compound, space group, case, functional, result
Cu3Mo2O8(OH)2, P-1, -, r2SCAN+U, H NQCC (absolute value) 0.270 MHz; max. NQR freq. (H) 0.203 MHz
Sn2GeSe3, Immm, -, r2SCAN+rVV10, real part of the dielectric function at 633 nm 14; imaginary relative permittivity (2nk) at 633 nm 45
CrPd3Au4, Immm, -, r2SCAN, shear modulus G 46.6 GPa; tensile modulus 127 GPa; Poisson's ratio σ 0.37; density 14.9 g/cm^3; bulk modulus of elasticity 160 GPa; universal anisotropic index 0.75
LaScIn6, P4/mmm, -, r2SCAN, N(EF) 0.52 per eV per atom
CeNiSn3, Cmmm, -, r2SCAN, theoretical Eg^SOC 0.00 eV
Mg5RhPt4, P4/mmm, -, r2SCAN, interband ε2 at 0.5 eV 97; interband ε2 at 0.75 eV 57; interband ε2 at 1 eV 36; interband ε2 at 1.25 eV 28; interband ε2 at 1.5 eV 23; interband ε2 at 2 eV 15
Sr3P6O6N8, P-3, interstitial O, r2SCAN with HSE06 band edges, (2−/−) double acceptor level above the valence band 1.79 eV; (2−/−) double acceptor level below the conduction band 4.22 eV
Sr2Pd3Ag, P63/mmc, -, r2SCAN, zz component of the Sr electric-field-gradient tensor in its principal axis system -0.51 ×10²¹ V/m²; quadrupole asymmetry parameter for strontium 0.00; Sr NQCC (absolute value) 3.75 MHz; max. NQR freq. (Sr) 0.625 MHz; zz component of the Pd electric-field-gradient tensor in its principal axis system -10.9 ×10²¹ V/m²; quadrupole asymmetry parameter for palladium 0.22
ordered Mg2PtGe0.5Si0.5, P-6m2, -, r2SCAN, N(EF) 0.20 per eV per atom
CaAu4In, Cmcm, -, r2SCAN, nearest-neighbour bond length d(Au–In) 2.75 Å; shortest Au–Au bond length 2.77 Å; nearest-neighbour bond length d(Ca–Au) 2.98 Å
Rb5Gd2Sc3O10, P2/c, -, r2SCAN+rVV10, enthalpy of formation -3.0 eV atom⁻¹
Ni(111)/Y2O3(110) interface, -, -, r2SCAN+rVV10, interfacial distance 2.21 Å
CsYCoS3, Cmcm, -, r2SCAN+rVV10 shifted to the HSE06 gap, theoretical onset–gap separation (E_onset − E_gap) 0.07 eV; lowest photon energy with direct absorption coefficient α_dir ≥ 10 μm⁻¹ 2.80 eV; α_direct at λ = 589 nm 0.00 per μm; maximum theoretical PV efficiency for a 0.5-micrometer-thick absorber (direct absorption only) 10.5 %
SrMgGe2O6, C2/c, -, r2SCAN, Mg NQCC (absolute value) 3.18 MHz; max. NQR freq. (Mg) 0.936 MHz; zz component of the Ge electric-field-gradient tensor in its principal axis system -12.0 ×10²¹ V/m²; quadrupole asymmetry parameter for germanium 0.65; Ge NQCC (absolute value) 56.6 MHz; max. NQR freq. (Ge) 9.11 MHz
CsMnI3, P63/mmc, -, HSE06, theoretical energy gap 3.9 eV
GeSi2As3, C2/m, -, r2SCAN+rVV10, in-plane electron mass 0.33 m₀; electron DOS mass mde 1.1 m₀; conduction band effective density of states Nc at room temperature 2.9e+19 cm⁻³; ΔE to next CB 0.02 eV; hole effective mass 0.57 m₀; in-plane mh* 0.84 m₀
Sc4RhPd2Ag, R-3m, -, r2SCAN, atomic volume 18 Å^3/atom
Ca3SnS4, P4/mmm, at 6 GPa, PBEsol, atomic volume 21 Å^3/atom
Ca3Al3SbSi2O14, P321, -, r2SCAN, ε∞ 2.96; ε0 − ε∞ 11.1; refractive index (RI) 1.72; birefringence δ 0.010; reflectance in the transparent region below the gap 0.070; high-frequency polarizability α∞ 25.9 Å³ per formula unit
KAu, Pm-3m, -, HSE06, theoretical energy gap 0.0 eV
Ag2Mo2O7, P-1, -, r2SCAN shifted to the HSE06 gap, lowest photon energy with direct absorption coefficient α_dir ≥ 1 μm⁻¹ 2.83 eV; theoretical onset–gap separation (E_onset − E_gap) 0.06 eV; lowest photon energy with direct absorption coefficient α_dir ≥ 10 μm⁻¹ 3.06 eV; α_direct at λ = 589 nm 0.00 per μm; maximum theoretical PV efficiency for a 0.5-micrometer-thick absorber (direct absorption only) 6.4 %
YSc3O6, P21/m, "fluorine on the oxygen site, site 2e at 0.12 0.25 0.96, in the growth that favours it most", r2SCAN with HSE06 band edges, defect formation energy at the valence band maximum (q = +1) -3.83 eV; defect formation energy at the valence band maximum (q = 0) 0.41 eV
Hg2(H4TeO6)(H6TeO6)·2H2O, P-1, n-type conduction, HSE06+SOC, Seebeck coefficient at room temperature and a carrier concentration of 1e+18 cm⁻³ -583 μV K⁻¹; Seebeck coefficient at room temperature and a carrier concentration of 1e+19 cm⁻³ -386 μV K⁻¹; Seebeck coefficient at room temperature and a carrier concentration of 1e+20 cm⁻³ -198 μV K⁻¹; Seebeck coefficient at room temperature and a carrier concentration of 1e+21 cm⁻³ -47 μV K⁻¹
RbYGeS3, P21/m, -, r2SCAN+rVV10, distance to the convex hull 48 meV atom⁻¹; cohesive energy per atom 4.62 eV atom⁻¹; density 3.44 g/cm^3